Simulation summary

r2SCAN+U shifted to the HSE06 gap gives magnesium manganese chromium oxide (Mg14MnCrO16) in Pmmm a long-wavelength refractive index of 1.74, a high-frequency dielectric constant ε∞ of 3.03, a refractive index n (λ = 589 nm) of 1.78, a Δn(λ → ∞) of 0.066, a birefringence value (Δn) at λ = 589 nm of 0.125 and an E_onset (direct absorption, α = 1/μm) of 2.93 eV. r2SCAN+rVV10 shifted to the HSE06 gap predicts that La3N2Br3 in Cmcm has a long-wavelength refractive index of 2.29, a high-frequency dielectric constant ε∞ of 5.23, a refractive index n (λ = 589 nm) of 2.40, a Δn(λ → ∞) of 0.136, a birefringence value (Δn) at λ = 589 nm of 0.167 and an E_onset (direct absorption, α = 1/μm) of 2.60 eV.